Calculated properties

r2SCAN+U gives CuCo<sub>2</sub>O<sub>4</sub> (Imma, No. 74) a single-axis rms displacement u<sub>rms</sub> (Cu, 0 K) of 0.035 Å, a single-axis rms displacement u<sub>rms</sub> (Co, 0 K) of 0.036 Å and a single-axis rms displacement u<sub>rms</sub> (O, 0 K) of 0.050 Å.
r2SCAN+U predicts that CoSnTeO6 (P-31c) has a single-axis rms displacement u<sub>rms</sub> (Co, 0 K) of 0.043 Å, a single-axis rms displacement u<sub>rms</sub> (Sn, 0 K) of 0.032 Å, a single-axis rms displacement u<sub>rms</sub> (Te, 0 K) of 0.028 Å and a single-axis rms displacement u<sub>rms</sub> (O, 0 K) of 0.053 Å.
r2SCAN+rVV10 predicts that hexagonal La3CuSnSe7 (P63) has a single-axis rms displacement u<sub>rms</sub> (La, 0 K) of 0.038 Å, a single-axis rms displacement u<sub>rms</sub> (Cu, 0 K) of 0.053 Å, a single-axis rms displacement u<sub>rms</sub> (Sn, 0 K) of 0.038 Å and a single-axis rms displacement u<sub>rms</sub> (Se, 0 K) of 0.044 Å.
r2SCAN meta-GGA gives chalcopyrite AgGaS<sub>2</sub> a single-axis rms displacement u<sub>rms</sub> (Ag, 0 K) of 0.055 Å, a single-axis rms displacement u<sub>rms</sub> (Ga, 0 K) of 0.044 Å and a single-axis rms displacement u<sub>rms</sub> (S, 0 K) of 0.052 Å.